Computed values

Formula & Symmetry & System & lab value & Functional & Result \\
\hline
rhombohedral Al(SeO$_3$)Br·6H$_2$O & R3, No. 146 & - & - & a learned potential, harmonic, on a structure that the potential relaxed and DFT didn't & upper edge divided by lower edge of the lowest-frequency gap in the phonon spectrum computed with a machine-learning force field (1 without a gap) 1.04; E$_{ZP}$ (ML potential) 190.1 meV atom⁻¹; MLIP vibrational entropy S$_{vib}$ at 298 K 343 J/(mol K) \\
tetragonal MoTi$_2$Ge$_2$ & P4/mbm, No. 127 & element: Ge & - & a learned potential, harmonic, on a structure that the potential relaxed and DFT didn't & upper edge divided by lower edge of the lowest-frequency gap in the phonon spectrum computed with a machine-learning force field (1 without a gap) 1; E$_{ZP}$ (ML potential) 39.7 meV atom⁻¹; MLIP vibrational entropy S$_{vib}$ at 298 K 136.0 J/(mol K); centroid of the Ge partial VDOS from a machine-learned force field (MLFF) 213 cm^-1; rms displacement of Ge along one axis at 298 K from a machine-learned potential 0.062 Å \\
orthorhombic NiNa$_2$F$_4$ & Cmmm, No. 65 & - & - & PET-OMat, harmonic (on a structure that the potential relaxed and DFT didn't) & upper edge divided by lower edge of the lowest-frequency gap in the phonon spectrum computed with a machine-learning force field (1 without a gap) 1; E$_{ZP}$ (ML potential) 45.1 meV atom⁻¹; MLIP vibrational entropy S$_{vib}$ at 298 K 174.3 J/(mol K); harmonic phonon heat capacity at 298 K calculated with a machine-learned potential 154.0 J/(mol K) \\
monoclinic HgLiBS$_3$ & Cc, No. 9 & - & - & PET-MAD, harmonic (on a structure that the potential relaxed and DFT didn't) & upper edge divided by lower edge of the lowest-frequency gap in the phonon spectrum computed with a machine-learning force field (1 without a gap) 1.13; E$_{ZP}$ (ML potential) 55.0 meV atom⁻¹; MLIP vibrational entropy S$_{vib}$ at 298 K 173.4 J/(mol K); harmonic phonon heat capacity at 298 K calculated with a machine-learned potential 121.8 J/(mol K) \\
tetragonal TaH & I$\bar{4}$m2, No. 119 & element: H & - & PET-OMat, harmonic (on a structure that the potential relaxed and DFT didn't) & upper edge divided by lower edge of the lowest-frequency gap in the phonon spectrum computed with a machine-learning force field (1 without a gap) 4.74; E$_{ZP}$ (ML potential) 134.2 meV atom⁻¹; MLIP vibrational entropy S$_{vib}$ at 298 K 37.8 J/(mol K); harmonic phonon heat capacity at 298 K calculated with a machine-learned potential 26.0 J/(mol K); centroid of the H partial VDOS from a machine-learned force field (MLFF) 1302 cm^-1; rms displacement of H along one axis at 298 K from a machine-learned potential 0.124 Å \\
CsKNaCuSi4 & Ama2 & - & - & a learned potential, harmonic, on a structure that the potential relaxed and DFT didn't & upper edge divided by lower edge of the lowest-frequency gap in the phonon spectrum computed with a machine-learning force field (1 without a gap) 1.03; E$_{ZP}$ (ML potential) 33.3 meV atom⁻¹; MLIP vibrational entropy S$_{vib}$ at 298 K 288.8 J/(mol K) \\
cubic Al$_3$Li$_3$B$_4$O$_{12}$ & I$\bar{4}$3d, No. 220 & element: Li & - & a learned potential, harmonic, on a structure that the potential relaxed and DFT didn't & upper edge divided by lower edge of the lowest-frequency gap in the phonon spectrum computed with a machine-learning force field (1 without a gap) 1.02; E$_{ZP}$ (ML potential) 106.8 meV atom⁻¹; MLIP vibrational entropy S$_{vib}$ at 298 K 301 J/(mol K); centroid of the Li partial VDOS from a machine-learned force field (MLFF) 347 cm^-1; rms displacement of Li along one axis at 298 K from a machine-learned potential 0.125 Å \\
tetragonal MgLiRbI$_4$ & I$\bar{4}$, No. 82 & element: Li & - & a learned potential, harmonic, on a structure that the potential relaxed and DFT didn't & upper edge divided by lower edge of the lowest-frequency gap in the phonon spectrum computed with a machine-learning force field (1 without a gap) 1.21; E$_{ZP}$ (ML potential) 21.2 meV atom⁻¹; MLIP vibrational entropy S$_{vib}$ at 298 K 340.9 J/(mol K); centroid of the Li partial VDOS from a machine-learned force field (MLFF) 238 cm^-1; rms displacement of Li along one axis at 298 K from a machine-learned potential 0.232 Å \\
monoclinic ordered Ba$_2$Cd$_{0.5}$Zn$_{0.5}$P$_2$ & Cm, No. 8 & - & - & a learned potential, harmonic, on a structure that the potential relaxed and DFT didn't & upper edge divided by lower edge of the lowest-frequency gap in the phonon spectrum computed with a machine-learning force field (1 without a gap) 1.16; E$_{ZP}$ (ML potential) 27.0 meV atom⁻¹; MLIP vibrational entropy S$_{vib}$ at 298 K 191.5 J/(mol K) \\
tetragonal LuLiO$_2$ & I4$_1$/amd, No. 141 & element: Li & - & a learned potential, harmonic, on a structure that the potential relaxed and DFT didn't & upper edge divided by lower edge of the lowest-frequency gap in the phonon spectrum computed with a machine-learning force field (1 without a gap) 1; E$_{ZP}$ (ML potential) 56.9 meV atom⁻¹; MLIP vibrational entropy S$_{vib}$ at 298 K 89.2 J/(mol K); centroid of the Li partial VDOS from a machine-learned force field (MLFF) 284 cm^-1; rms displacement of Li along one axis at 298 K from a machine-learned potential 0.163 Å \\
tetragonal AgPdH & P4/mmm, No. 123 & element: H & - & a learned potential, harmonic, on a structure that the potential relaxed and DFT didn't & upper edge divided by lower edge of the lowest-frequency gap in the phonon spectrum computed with a machine-learning force field (1 without a gap) 1.04; E$_{ZP}$ (ML potential) 48.1 meV atom⁻¹; MLIP vibrational entropy S$_{vib}$ at 298 K 87.6 J/(mol K); centroid of the H partial VDOS from a machine-learned force field (MLFF) 523 cm^-1; rms displacement of H along one axis at 298 K from a machine-learned potential 0.217 Å \\
triclinic Sc$_{16}$O$_{21}$ & P$\bar{1}$, No. 2 & - & - & a learned potential, harmonic, on a structure that the potential relaxed and DFT didn't & upper edge divided by lower edge of the lowest-frequency gap in the phonon spectrum computed with a machine-learning force field (1 without a gap) 1; E$_{ZP}$ (ML potential) 69.5 meV atom⁻¹; MLIP vibrational entropy S$_{vib}$ at 298 K 588 J/(mol K) \\
scheelite-type MoBaO$_4$ & I4$_1$/a, No. 88 & - & standard entropy 146.9 J/(mol K) (tetragonal, 298 K), heat capacity 114.7 J/(mol K) (298 K) & PET-OMat, harmonic (on a structure that the potential relaxed and DFT didn't) & upper edge divided by lower edge of the lowest-frequency gap in the phonon spectrum computed with a machine-learning force field (1 without a gap) 1.37; E$_{ZP}$ (ML potential) 59.0 meV atom⁻¹; MLIP vibrational entropy S$_{vib}$ at 298 K 159.6 J/(mol K); harmonic phonon heat capacity at 298 K calculated with a machine-learned potential 118.8 J/(mol K) \\
rhombohedral Cd$_5$Cu$_3$RbCs$_3$Sb$_{15}$ & R3, No. 146 & element: Cs & - & a learned potential, harmonic, on a structure that the potential relaxed and DFT didn't & upper edge divided by lower edge of the lowest-frequency gap in the phonon spectrum computed with a machine-learning force field (1 without a gap) 1; E$_{ZP}$ (ML potential) 19.7 meV atom⁻¹; MLIP vibrational entropy S$_{vib}$ at 298 K 1242 J/(mol K); centroid of the Cs partial VDOS from a machine-learned force field (MLFF) 45 cm^-1; rms displacement of Cs along one axis at 298 K from a machine-learned potential 0.184 Å \\
hexagonal IrGdSiH$_2$ & P6$_3$/mmc, No. 194 & element: H & - & a learned potential, harmonic, on a structure that the potential relaxed and DFT didn't & upper edge divided by lower edge of the lowest-frequency gap in the phonon spectrum computed with a machine-learning force field (1 without a gap) 1.12; E$_{ZP}$ (ML potential) 102.2 meV atom⁻¹; MLIP vibrational entropy S$_{vib}$ at 298 K 107.0 J/(mol K); centroid of the H partial VDOS from a machine-learned force field (MLFF) 1112 cm^-1; rms displacement of H along one axis at 298 K from a machine-learned potential 0.141 Å \\
tetragonal AgLaOSe & P4/nmm, No. 129 & element: Ag & - & a learned potential, harmonic, on a structure that the potential relaxed and DFT didn't & upper edge divided by lower edge of the lowest-frequency gap in the phonon spectrum computed with a machine-learning force field (1 without a gap) 1.43; E$_{ZP}$ (ML potential) 34.3 meV atom⁻¹; MLIP vibrational entropy S$_{vib}$ at 298 K 139.6 J/(mol K); centroid of the Ag partial VDOS from a machine-learned force field (MLFF) 84 cm^-1; rms displacement of Ag along one axis at 298 K from a machine-learned potential 0.126 Å \\
tetragonal Ta$_4$ZrH$_5$ & I$\bar{4}$m2, No. 119 & element: H & - & a learned potential, harmonic, on a structure that the potential relaxed and DFT didn't & upper edge divided by lower edge of the lowest-frequency gap in the phonon spectrum computed with a machine-learning force field (1 without a gap) 4.59; E$_{ZP}$ (ML potential) 132.5 meV atom⁻¹; MLIP vibrational entropy S$_{vib}$ at 298 K 182 J/(mol K); centroid of the H partial VDOS from a machine-learned force field (MLFF) 1276 cm^-1; rms displacement of H along one axis at 298 K from a machine-learned potential 0.126 Å \\
hexagonal Bi$_2$Pd$_2$YLi & P6$_3$/mmc, No. 194 & - & - & a learned potential, harmonic, on a structure that the potential relaxed and DFT didn't & upper edge divided by lower edge of the lowest-frequency gap in the phonon spectrum computed with a machine-learning force field (1 without a gap) 1.39; E$_{ZP}$ (ML potential) 23.7 meV atom⁻¹; MLIP vibrational entropy S$_{vib}$ at 298 K 255.6 J/(mol K) \\
cubic BaRbAs & F$\bar{4}$3m, No. 216 & element: Ba & - & PET-OMat, harmonic (on a structure that the potential relaxed and DFT didn't) & upper edge divided by lower edge of the lowest-frequency gap in the phonon spectrum computed with a machine-learning force field (1 without a gap) 1; E$_{ZP}$ (ML potential) 14.5 meV atom⁻¹; MLIP vibrational entropy S$_{vib}$ at 298 K 154.2 J/(mol K); harmonic phonon heat capacity at 298 K calculated with a machine-learned potential 73.8 J/(mol K); centroid of the Ba partial VDOS from a machine-learned force field (MLFF) 65 cm^-1; rms displacement of Ba along one axis at 298 K from a machine-learned potential 0.148 Å \\
cubic PdLi$_2$Si & F$\bar{4}$3m, No. 216 & element: Si & - & a learned potential, harmonic, on a structure that the potential relaxed and DFT didn't & upper edge divided by lower edge of the lowest-frequency gap in the phonon spectrum computed with a machine-learning force field (1 without a gap) 1.47; E$_{ZP}$ (ML potential) 52.1 meV atom⁻¹; MLIP vibrational entropy S$_{vib}$ at 298 K 94.4 J/(mol K); centroid of the Si partial VDOS from a machine-learned force field (MLFF) 239 cm^-1; rms displacement of Si along one axis at 298 K from a machine-learned potential 0.088 Å \\
tetragonal Pd$_6$Y$_2$B & P4/mmm, No. 123 & - & - & PET-MAD, harmonic, on a structure that the potential relaxed and DFT didn't & upper edge divided by lower edge of the lowest-frequency gap in the phonon spectrum computed with a machine-learning force field (1 without a gap) 2.35; E$_{ZP}$ (ML potential) 29.7 meV atom⁻¹; MLIP vibrational entropy S$_{vib}$ at 298 K 345.6 J/(mol K) \\
monoclinic TeSeO$_4$ & P2$_1$, No. 4 & - & - & a learned potential, harmonic, on a structure that the potential relaxed and DFT didn't & upper edge divided by lower edge of the lowest-frequency gap in the phonon spectrum computed with a machine-learning force field (1 without a gap) 1.02; E$_{ZP}$ (ML potential) 65.1 meV atom⁻¹; MLIP vibrational entropy S$_{vib}$ at 298 K 136.2 J/(mol K) \\
Ba3Cu2Cd4Ge6 & I4/mmm & - & - & PET-MAD, harmonic (on a structure that the potential relaxed and DFT didn't) & upper edge divided by lower edge of the lowest-frequency gap in the phonon spectrum computed with a machine-learning force field (1 without a gap) 1.07; E$_{ZP}$ (ML potential) 19.8 meV atom⁻¹; MLIP vibrational entropy S$_{vib}$ at 298 K 663 J/(mol K); harmonic phonon heat capacity at 298 K calculated with a machine-learned potential 364 J/(mol K) \\
hexagonal BeIrGdH$_2$ & P6$_3$/mmc, No. 194 & element: H & - & a learned potential, harmonic, on a structure that the potential relaxed and DFT didn't & upper edge divided by lower edge of the lowest-frequency gap in the phonon spectrum computed with a machine-learning force field (1 without a gap) 2.71; E$_{ZP}$ (ML potential) 114.3 meV atom⁻¹; MLIP vibrational entropy S$_{vib}$ at 298 K 103.0 J/(mol K); centroid of the H partial VDOS from a machine-learned force field (MLFF) 1222 cm^-1; rms displacement of H along one axis at 298 K from a machine-learned potential 0.141 Å \\